Simulation summary

- LiSr3NbO6 (R-3c): DFT (r2SCAN) hole Frohlich coupling 5.78, mean longitudinal polar phonon 64 meV
- MgIn2Te2Se2 (C2): r²SCAN+rVV10 energy above hull 41 meV/atom, cohesive energy 3.25 eV/atom, density 4.98 g/cm³, formation energy with spin-orbit coupling -0.742 eV/atom
- orthorhombic Zn<sub>5</sub>FeSc<sub>6</sub> (Immm): DFT (r2SCAN) net magnetic moment 0.01 μB per atom
- CaH4P2O8 (P-1): DFT (r2SCAN) elastic constant (C44) 36.3 GPa, elastic constant (C55) 39.8 GPa, elastic constant (C66) 31.0 GPa, elastic constant (C14) 1.4 GPa, elastic constant (C15) -2.7 GPa, elastic constant (C16) 3.8 GPa
- orthorhombic PdAg<sub>2</sub>Ba (Cmcm), +0.8% biaxial strain parallel to (100): SG4 volume 24.1 Å³ per atom
- monoclinic ZrAsO<sub>4</sub> (Cm): DFT (r2SCAN) elastic constant (C44) 35.4 GPa, elastic constant (C55) 28.7 GPa, elastic constant (C66) 45.6 GPa, elastic constant (C15) -3.4 GPa, elastic constant (C25) -13.2 GPa, elastic constant (C35) -24.5 GPa
- tetragonal MoSnScO<sub>6</sub> (P4<sub>2</sub>nm): r²SCAN+U volume 11.8 Å³ per atom
- tetragonal AlTiLaGe<sub>2</sub> (I-4m2), neutral titanium on the aluminum site, supercell of 25 atoms: DFT (PBEsol) density of states within about 0.4 eV of the Fermi level 0.765 states/eV per atom
- Y2Au6Si3 (P-62m): DFT (r2SCAN) (remark: metallic, and in good metals electrons carry most of the heat) bulk over shear modulus 3.99, longitudinal sound speed 3.67 km/s, transverse sound speed 1.59 km/s, mean sound speed 1.80 km/s, Debye temperature 199 K, minimum lattice thermal conductivity 0.53 W/(m K)
- monoclinic C<sub>18</sub>H<sub>28</sub>N<sub>2</sub>O<sub>9</sub> (C2): r²SCAN+rVV10 volume 8.6 Å³ per atom
- (20-21) hexagonal TaC surface (P6<sub>3</sub>/mmc): DFT (PBEsol) surface energy 2.99 J/m² [experiment: TaC (phase not stated): mean surface energy 1.29 J/m² (1373 K)]
- orthorhombic ordered Hg<sub>0.75</sub>Cd<sub>0.25</sub>H (Immm): r²SCAN+rVV10 field gradient Vzz (Cd) 19.9 ×10²¹ V/m², field gradient's asymmetry (Cd) 0.34, field gradient Vzz (H) 3.21 ×10²¹ V/m², field gradient's asymmetry (H) 0.00, quadrupole coupling size (H) 0.222 MHz, highest NQR line (H) 0.166 MHz
- tetragonal ZnLaPO (P4/nmm), calculated at 300 K: DFT (r2SCAN) lattice thermal conductivity within one 100 nm grain (a) 7.3 W/(m K), lattice thermal conductivity within one 100 nm grain (b) 7.3 W/(m K), lattice thermal conductivity within one 100 nm grain (c) 1.7 W/(m K)
- trigonal AlGa<sub>4</sub>YN<sub>6</sub> (P3m1): r²SCANh calculated smallest direct gap 2.994 eV
- (10-10) hexagonal Pb<sub>3</sub>La<sub>5</sub> surface (P6<sub>3</sub>/mcm), top layer LaPb, then La and, on the other side, top layer La, then La and Pb: DFT (r2SCAN) mean surface energy 0.79 J/m², mean tensile surface stress averaged over directions 0.6 N/m
- rhombohedral W<sub>4</sub>HfC<sub>5</sub> (R-3m): the RPA on the bulk modulus (on r²SCAN's orbitals) bulk modulus by the RPA 363 GPa
- BaAg2Au (R3m): DFT (r2SCAN) states at Fermi level with spin-orbit coupling 0.30 per eV per atom
- monoclinic Ga<sub>2</sub>Y<sub>2</sub>Ge (C2/m): DFT (r2SCAN) colour CIELAB (L*) 75, colour CIELAB (a*) 0.00, colour CIELAB (b*) 1, colour CIELAB (C*) 1
- La2AgInS5 (Cmc21): DFT (r2SCAN) (remark: signs depend on the cell's orientation) Pockels coefficient (r51) -1.59 pm/V, Pockels coefficient (r23) -1.00 pm/V, Pockels coefficient (r13) -0.99 pm/V, Pockels coefficient (r33) 0.23 pm/V, Pockels coefficient (r42) 0.01 pm/V
- NaCe3Se4 (Pm-3m): r²SCAN+rVV10 field gradient Vzz (Na) 0.00 ×10²¹ V/m²
- monoclinic MoNbCuO<sub>6</sub> (P2<sub>1</sub>): hybrid DFT (HSE06) calculated least direct gap 1.68 eV
- tetragonal Rh<sub>12</sub>TaSc<sub>3</sub> (P4/mmm): DFT (r2SCAN) states at the Fermi level per eV per atom of its element (Sc 3d) 0.48, states at the Fermi level per eV per atom of its element (Ta 5d) 0.50, states at the Fermi level per eV per atom of its element (Rh 4d) 0.78
- a-Si<sub>0.78</sub>P<sub>0.22</sub>O<sub>x</sub>: r²SCAN+rVV10 (remark: a learned potential made the glass; this method failed its lab check; its conductivities tend to be low) Allen-Feldman thermal conductivity at 300 K 0.890 W/(m K), thermal diffusivity at 300 K 0.523 mm²/s
- Ga4AlSb5 (R3m): r²SCAN + SOC (remark: The undoped crystal's own electrons and holes change the coefficient by 10 μV/K or more up to 10¹⁸ per cm³ at 600 K and up to 10¹⁹ at 900 K, and the second set's often at heavier doping and lower temperature too. Those values, of which some even have their sign reversed, hang on the gap, and on giving electrons and holes the same relaxation time. r2SCAN usually makes a gap too narrow. HSE06 gives these bands a gap of 0.76 eV) undoped Seebeck coefficient with scattering by density of states (300 K) -672 μV/K, undoped Seebeck coefficient with scattering by density of states (600 K) -335 μV/K, undoped Seebeck coefficient with scattering by density of states (900 K) -229 μV/K